Calculated properties

Q: What does DFT (r2SCAN) give for tetragonal La2NiN2 (I4/mmm)?
A: The convex hull distance ΔE_hull is 0.0 meV per atom, the energy of cohesion is 5.67 eV/atom, the DOS at EF is 0.18 per eV per atom, the Sommerfeld parameter γ from the bare DOS at EF is 2.10 mJ/(mol K²) and the crystal density is 7.11 g/cm³.

Q: What does r2SCAN+rVV10 give for tetragonal PdTeI (P42/mmc)?
A: The convex hull distance ΔE_hull is 0.0 meV per atom, the energy of cohesion is 3.15 eV/atom, the DOS at EF is 0.31 per eV per atom, the Sommerfeld parameter γ from the bare DOS at EF is 2.19 mJ/(mol K²), the crystal density is 6.81 g/cm³ and the formation energy with SOC is -0.338 eV/atom.

Task: estimate the DFT (r2SCAN) result for ScAuZn2 (Fm-3m).
Answer: convex hull distance ΔE_hull 42 meV per atom, energy of cohesion 3.08 eV/atom, DOS at EF 0.27 per eV per atom, Sommerfeld parameter γ from the bare DOS at EF 2.56 mJ/(mol K²), crystal density 9.64 g/cm³ and formation energy with SOC -0.502 eV/atom

Q: What does DFT (r2SCAN) give for rhombohedral Na6HgF12 (R-3)?
A: The convex hull distance ΔE_hull is 51 meV per atom, the energy of cohesion is 3.03 eV/atom, the DOS at EF is 0.50 per eV per atom, the Sommerfeld parameter γ from the bare DOS at EF is 22.2 mJ/(mol K²), the crystal density is 3.57 g/cm³ and the formation energy with SOC is -2.118 eV/atom.

Task: estimate the DFT (r2SCAN) result for SrTaS3 (Pnma).
Answer: convex hull distance ΔE_hull 104 meV per atom, energy of cohesion 5.36 eV/atom, DOS at EF 0.19 per eV per atom, Sommerfeld parameter γ from the bare DOS at EF 2.20 mJ/(mol K²), crystal density 5.70 g/cm³ and formation energy with SOC -1.633 eV/atom

Q: What does DFT (r2SCAN) give for ScZr2N3 (P-3m1)?
A: The convex hull distance ΔE_hull is 12 meV per atom, the energy of cohesion is 7.00 eV/atom, the DOS at EF is 0.26 per eV per atom, the Sommerfeld parameter γ from the bare DOS at EF is 3.66 mJ/(mol K²) and the crystal density is 6.30 g/cm³.

Q: What does DFT (r2SCAN) give for tetragonal Ba2InGa3Sn4 (P-4m2)?
A: The convex hull distance ΔE_hull is 41 meV per atom, the energy of cohesion is 3.23 eV/atom, the DOS at EF is 0.34 per eV per atom, the Sommerfeld parameter γ from the bare DOS at EF is 8.1 mJ/(mol K²), the crystal density is 6.29 g/cm³ and the formation energy with SOC is -0.424 eV/atom.

Task: estimate the DFT (r2SCAN) result for orthorhombic BaInAl (Pnma).
Answer: convex hull distance ΔE_hull 13 meV per atom, energy of cohesion 3.14 eV/atom, DOS at EF 0.14 per eV per atom, Sommerfeld parameter γ from the bare DOS at EF 1.02 mJ/(mol K²) and crystal density 5.17 g/cm³

Task: estimate the DFT (r2SCAN) result for cubic HfNbV4 (F-43m).
Answer: convex hull distance ΔE_hull 30 meV per atom, energy of cohesion 5.25 eV/atom, DOS at EF 1.47 per eV per atom, Sommerfeld parameter γ from the bare DOS at EF 20.76 mJ/(mol K²), crystal density 8.43 g/cm³ and formation energy with SOC -0.006 eV/atom

Task: estimate the DFT (r2SCAN) result for monoclinic Ba8RhAu2Sn (P2/m).
Answer: convex hull distance ΔE_hull 89 meV per atom, energy of cohesion 3.11 eV/atom, DOS at EF 0.85 per eV per atom, Sommerfeld parameter γ from the bare DOS at EF 24.1 mJ/(mol K²), crystal density 4.82 g/cm³ and formation energy with SOC -0.454 eV/atom

Task: estimate the r2SCAN+rVV10 result for Sr2Sn2N (P21/m).
Answer: convex hull distance ΔE_hull 89 meV per atom, energy of cohesion 3.78 eV/atom, DOS at EF 0.31 per eV per atom, Sommerfeld parameter γ from the bare DOS at EF 3.60 mJ/(mol K²), crystal density 5.20 g/cm³ and formation energy with SOC -0.654 eV/atom

Q: What does r2SCAN+rVV10 give for Li3PaPu2Te6 (C2/m)?
A: The convex hull distance ΔE_hull is 25 meV per atom, the energy of cohesion is 4.09 eV/atom, the DOS at EF is 0.81 per eV per atom, the Sommerfeld parameter γ from the bare DOS at EF is 22.9 mJ/(mol K²), the crystal density is 7.00 g/cm³ and the formation energy with SOC is -1.213 eV/atom.

Q: What does DFT (r2SCAN) give for tetragonal CaCuAuGe2 (I-4m2)?
A: The convex hull distance ΔE_hull is 45 meV per atom, the energy of cohesion is 3.86 eV/atom, the DOS at EF is 0.29 per eV per atom, the Sommerfeld parameter γ from the bare DOS at EF is 3.45 mJ/(mol K²), the crystal density is 7.85 g/cm³ and the formation energy with SOC is -0.437 eV/atom.

Task: estimate the DFT (r2SCAN) result for orthorhombic YSc2PtGa3Ge2 (Amm2).
Answer: convex hull distance ΔE_hull 11 meV per atom, energy of cohesion 4.65 eV/atom, DOS at EF 0.43 per eV per atom, Sommerfeld parameter γ from the bare DOS at EF 9.09 mJ/(mol K²), crystal density 7.35 g/cm³ and formation energy with SOC -0.854 eV/atom

Q: What does DFT (r2SCAN) give for tetragonal RhAuZn2 (P4/mmm)?
A: The convex hull distance ΔE_hull is 0.0 meV per atom, the energy of cohesion is 3.36 eV/atom, the DOS at EF is 0.17 per eV per atom, the Sommerfeld parameter γ from the bare DOS at EF is 1.64 mJ/(mol K²), the crystal density is 12.49 g/cm³ and the formation energy with SOC is -0.415 eV/atom.

Q: What does DFT (r2SCAN) give for tetragonal Ta2NbMo (P4/mmm)?
A: The convex hull distance ΔE_hull is 25 meV per atom, the energy of cohesion is 7.09 eV/atom, the DOS at EF is 1.09 per eV per atom, the Sommerfeld parameter γ from the bare DOS at EF is 10.32 mJ/(mol K²), the crystal density is 13.2 g/cm³ and the formation energy with SOC is -0.098 eV/atom.